Calculated properties

Ti3MoSi2 (P-3m1) by GGA-PBEsol => unit cell volume 86.89 Å³, number of atoms in the cell 6
MnPd2Al4 (R-3m) by SevenNet-0 (machine-learned potential) => conventional cell volume (hexagonal axes) 322.8 Å³, number of formula units Z 3
TaNbO5 (Pm) by GGA-PBEsol => volume of the unit cell 96.28 Å³, number of atoms in the cell 7
BaSr2CdTe4 (P2/m) by rMS-RPBEl => unit-cell volume (Z = 1) 309.3 Å³, volume per atom 38.66 Å³
Bi7Sb (R3m) by r2SCAN meta-GGA => unit cell volume (hexagonal axes, Z = 3) 866.2 Å³
AlBN2 (Cm) by PBE+D3(BJ) => unit cell volume 238.3 Å³, number of atoms in the cell 24
ZnInGaTe4 (I-4) by DFT-LDA => unit cell volume (Z = 2) 420.2 Å³, volume per atom 30.01 Å³
W2MnFe3 (P63/mmc) by r2SCAN meta-GGA => unit cell volume (Z = 2) 150.6 Å³
bcc Cr by r2SCAN meta-GGA => unit cell volume (2 atoms) 22.65 Å³, volume per atom 11.32 Å³
YZrO2N (Ibca) by r2SCAN meta-GGA => volume of the conventional unit cell (80 atoms) 1118 Å³
Nb2Si2P5 (R3m) by r²SCAN+D4 => volume of the unit cell (hexagonal axes) 499.0 Å³, number of atoms in the cell 27
Ag2CO3 (P21/m) by optB86b-vdW => conventional cell volume 150.2 Å³, number of atoms in the cell 12, volume per atom 12.52 Å³
Mn2SiGe (P21) by GGA-PBEsol => cell volume V 95.24 Å³, number of formula units Z 2
Ca3SeSi3 (Cmmm) by GGA-PBEsol => unit cell volume (Z = 2) 424.5 Å³
NaBiF4 (P4/mmm) by r2SCAN meta-GGA => conventional cell volume 84.69 Å³, number of atoms in the cell 6
Mn2FePtPd8 (Cm) by r2SCAN meta-GGA => unit cell volume (24 atoms) 352.3 Å³